LaAlUO6 (space group P-31c) | r2SCAN shifted to the HSE06 gap | ordinary index no at 589 nm (E ⊥ c): 2.07 | nc(589 nm): 1.98
La3AlTiSe7 (space group P63) | r2SCAN+rVV10 shifted to the HSE06 gap | ordinary index no at 589 nm (E ⊥ c): 2.87 | nc(589 nm): 2.15
RbNaTl2I4 (space group P2/m) | r2SCAN shifted to the HSE06 gap + spin-orbit coupling | b-axis refractive index at 589 nm: 2.19 | n(589 nm) at 25° from the a axis: 2.20 | refractive index n for 589 nm light polarised at 44° to the c axis: 2.20
CsPb2IF4 (space group P4/mmm) | r2SCAN shifted to the HSE06 gap + spin-orbit coupling | ordinary index no at 589 nm (E ⊥ c): 2.14 | nc(589 nm): 2.01
Li4HfRuO6 (space group C2) | r2SCAN shifted to the HSE06 gap | n(589 nm) nearly ⊥ ab: 2.06 | n(589 nm) at 7° from the a axis: 2.25 | b-axis refractive index at 589 nm: 2.56
FrBa2Cr2F11 (space group I4/mmm) | r2SCAN+U shifted to the HSE06 gap | ordinary index no at 589 nm (E ⊥ c): 1.53 | nc(589 nm): 1.52
CaNiSi4O10 (space group P2) | r2SCAN+U shifted to the HSE06 gap | b-axis refractive index at 589 nm: 1.63 | refractive index n for 589 nm light polarised at 34° to the c axis: 1.64 | n(589 nm) at 34° from the a axis: 1.65
UH2Br2 (space group C2/m) | r2SCAN+rVV10 shifted to the HSE06 gap | n(589 nm) nearly ⊥ ab: 2.24 | b-axis refractive index at 589 nm: 2.49 | n(589 nm) at 7° from the a axis: 2.53
KCr(C2O4)2·2H2O (space group C2/m) | r2SCAN+U shifted to the HSE06 gap | n(589 nm) at 23° from the a axis: 1.44 | b-axis refractive index at 589 nm: 1.58 | refractive index n for 589 nm light polarised at 22° to the c axis: 1.78
C12H6O4S4 (space group P21/c) | r2SCAN+rVV10 shifted to the HSE06 gap | n(589 nm) at 25° from the a axis: 2.01 | b-axis refractive index at 589 nm: 2.95 | refractive index n for 589 nm light polarised at 38° to the c axis: 4.63
CeAsO3 (space group P21/m) | r2SCAN+U shifted to the HSE06 gap | refractive index n for 589 nm light polarised at 6° to the c axis: 2.06 | b-axis refractive index at 589 nm: 2.08 | 589 nm index of refraction with vibration direction approximately normal to (100): 2.11
O3-sodium cobalt oxide | r2SCAN+U shifted to the HSE06 gap | ordinary index no at 589 nm (E ⊥ c): 2.29 | nc(589 nm): 2.03
KPrGeSe4 (space group P21) | r2SCAN+rVV10 shifted to the HSE06 gap | n(589 nm) nearly ⊥ ab: 2.47 | b-axis refractive index at 589 nm: 2.61 | n(589 nm) at 3° from the a axis: 2.63
AsI3 (space group P-31m) | r2SCAN shifted to the HSE06 gap + spin-orbit coupling | ordinary index no at 589 nm (E ⊥ c): 3.94 | nc(589 nm): 3.39 [experiment: AsI3 (D0_5 type, R-3): refractive index 2.59 (single crystal, in the basal plane); AsI3 (hexagonal, R-3): refractive index 2.23 (at 589 nm, along c, approximate)]
Ba3SnS4 (space group Pmm2) | r2SCAN+rVV10 shifted to the HSE06 gap | refractive index along the a axis at 589 nm: 2.69 | b-axis refractive index at 589 nm: 2.69 | nc(589 nm): 2.38
Ca4SbS2 (space group Cmcm) | r2SCAN+rVV10 shifted to the HSE06 gap | refractive index along the a axis at 589 nm: 2.51 | b-axis refractive index at 589 nm: 2.35 | nc(589 nm): 2.47
CaZn2MnF8 (space group I-4) | r2SCAN+U shifted to the HSE06 gap | ordinary index no at 589 nm (E ⊥ c): 1.52 | nc(589 nm): 1.51
Na2Cr2AsSe6 (space group C2/m) | r2SCAN shifted to the HSE06 gap | refractive index n for 589 nm light polarised normal to (001): 2.97 | refractive index along the a axis at 589 nm: 3.79 | b-axis refractive index at 589 nm: 3.89
BaZnSnF6 (space group P3) | r2SCAN shifted to the HSE06 gap | ordinary index no at 589 nm (E ⊥ c): 1.72 | nc(589 nm): 1.67
Cs3AlAs2 (space group P21/c) | r2SCAN+rVV10 shifted to the HSE06 gap | n(589 nm) at 11° from the a axis: 2.50 | b-axis refractive index at 589 nm: 2.92 | refractive index n for 589 nm light polarised at 20° to the c axis: 3.07
C7H6N6O6 (space group P-1) | r2SCAN+rVV10 shifted to the HSE06 gap | index of refraction at 41° to the b-axis for a wavelength of 589 nm: 1.64 | n(589 nm) at 45° from the a axis: 2.15 | refractive index n for 589 nm light polarised at 24° to the c axis: 2.65
Rb3NaBe2H8 (space group P-3m1) | r2SCAN shifted to the HSE06 gap | ordinary index no at 589 nm (E ⊥ c): 1.67 | nc(589 nm): 1.66
BaMgH4 (space group Cmcm) | r2SCAN shifted to the HSE06 gap | refractive index along the a axis at 589 nm: 2.08 | b-axis refractive index at 589 nm: 2.03 | nc(589 nm): 2.05
cobalt iodate (space group P21) | r2SCAN shifted to the HSE06 gap | b-axis refractive index at 589 nm: 1.88 | n(589 nm) at 35° from the a axis: 2.10 | refractive index n for 589 nm light polarised at 35° to the c axis: 2.11
BiIn2GaS6 (space group C2/c) | r2SCAN+rVV10 shifted to the HSE06 gap | n(589 nm) at 38° from the a axis: 2.81 | b-axis refractive index at 589 nm: 2.88 | refractive index n for 589 nm light polarised at 16° to the c axis: 2.97
PbErCuSe3 (space group Pnma) | r2SCAN shifted to the HSE06 gap | refractive index along the a axis at 589 nm: 3.48 | b-axis refractive index at 589 nm: 3.67 | nc(589 nm): 3.47
BiGaSe3 (space group Ama2) | r2SCAN shifted to the HSE06 gap + spin-orbit coupling | refractive index along the a axis at 589 nm: 4.31 | b-axis refractive index at 589 nm: 4.09 | nc(589 nm): 3.93
SrPa(BO3)2 (space group R-3) | r2SCAN shifted to the HSE06 gap | ordinary index no at 589 nm (E ⊥ c): 1.76 | nc(589 nm): 1.69
Na3AcNp2Te6 (space group C2/m) | r2SCAN+rVV10 shifted to the HSE06 gap | refractive index n for 589 nm light polarised normal to (001): 2.70 | refractive index along the a axis at 589 nm: 3.11 | b-axis refractive index at 589 nm: 3.46
C7H10O5 (space group P1) | r2SCAN+rVV10 shifted to the HSE06 gap | index of refraction at 17° to the b-axis for a wavelength of 589 nm: 1.55 | refractive index n for 589 nm light polarised at 55° to the c axis: 1.60 | n(589 nm) at 33° from the a axis: 1.62
Rb2YNpTe4 (space group P2/m) | r2SCAN+rVV10 shifted to the HSE06 gap | refractive index n for 589 nm light polarised normal to (001): 2.54 | refractive index along the a axis at 589 nm: 2.92 | b-axis refractive index at 589 nm: 3.05
CsSmS2 (space group R-3m) | r2SCAN+rVV10 shifted to the HSE06 gap | ordinary index no at 589 nm (E ⊥ c): 2.31 | nc(589 nm): 2.22